Calculated properties

Zn3MnSe4 (I-42m), calculated at 300 K | DFT (r2SCAN) | lattice thermal conductivity within one 100 nm grain (a) 5.8 W/(m K) | lattice thermal conductivity within one 100 nm grain (b) 5.8 W/(m K) | lattice thermal conductivity within one 100 nm grain (c) 5.5 W/(m K)
Ca3SnH2 (Cmcm), calculated at 300 K | DFT (r2SCAN) | lattice thermal conductivity within one 100 nm grain (a) 1.6 W/(m K) | lattice thermal conductivity within one 100 nm grain (b) 1.3 W/(m K) | lattice thermal conductivity within one 100 nm grain (c) 2.4 W/(m K)
LiCaAlN2 (P2_1/c), calculated at 300 K | DFT (r2SCAN) | lattice thermal conductivity within one 100 nm grain (a) 5.9 W/(m K) | lattice thermal conductivity within one 100 nm grain (b) 6.1 W/(m K) | lattice thermal conductivity within one 100 nm grain (c) 6.5 W/(m K)
ZnSnAs2 (R3m), at 600 K | r²SCAN+rVV10 | lattice thermal conductivity within one 100 nm grain (a) 4.4 W/(m K) | lattice thermal conductivity within one 100 nm grain (b) 4.4 W/(m K) | lattice thermal conductivity within one 100 nm grain (c) 2.4 W/(m K)
Ag2P2O7 (C2/c), calculated at 600 K | DFT (r2SCAN) | lattice thermal conductivity within one 100 nm grain (a) 1.6 W/(m K) | lattice thermal conductivity within one 100 nm grain (b) 1.0 W/(m K) | lattice thermal conductivity within one 100 nm grain (c) 1.3 W/(m K)
HfTiSnO6 (P42nm), at 600 K | DFT (r2SCAN) | lattice thermal conductivity within one 100 nm grain (a) 3.3 W/(m K) | lattice thermal conductivity within one 100 nm grain (b) 3.3 W/(m K) | lattice thermal conductivity within one 100 nm grain (c) 3.1 W/(m K)
ZnFeRhO4 (Imma), calculated at 300 K | r²SCAN+U | lattice thermal conductivity within one 100 nm grain (a) 11 W/(m K) | lattice thermal conductivity within one 100 nm grain (b) 13 W/(m K) | lattice thermal conductivity within one 100 nm grain (c) 8.7 W/(m K)
Ca2Mn2O2SeS (Cm), calculated at 300 K | DFT (r2SCAN) | lattice thermal conductivity within one 100 nm grain (a) 2.2 W/(m K) | lattice thermal conductivity within one 100 nm grain (b) 3.5 W/(m K) | lattice thermal conductivity within one 100 nm grain (c) 2.2 W/(m K)
MgIn2VO6 (P1), calculated at 600 K | r²SCAN+U | lattice thermal conductivity within one 100 nm grain (a) 2.9 W/(m K) | lattice thermal conductivity within one 100 nm grain (b) 2.8 W/(m K) | lattice thermal conductivity within one 100 nm grain (c) 2.8 W/(m K)
Au3P11 (Cm), calculated at 300 K | DFT (r2SCAN) | lattice thermal conductivity within one 100 nm grain (a) 1.2 W/(m K) | lattice thermal conductivity within one 100 nm grain (b) 0.46 W/(m K) | lattice thermal conductivity within one 100 nm grain (c) 0.55 W/(m K)
Rb3Sc2Cl9 (R-3c), at 300 K | r²SCAN+rVV10 | lattice thermal conductivity within one 100 nm grain (a) 0.42 W/(m K) | lattice thermal conductivity within one 100 nm grain (b) 0.42 W/(m K) | lattice thermal conductivity within one 100 nm grain (c) 0.59 W/(m K)
Cu2HgSnSe3S (Cm), calculated at 300 K | DFT (r2SCAN) | lattice thermal conductivity within one 100 nm grain (a) 1.0 W/(m K) | lattice thermal conductivity within one 100 nm grain (b) 0.99 W/(m K) | lattice thermal conductivity within one 100 nm grain (c) 0.85 W/(m K)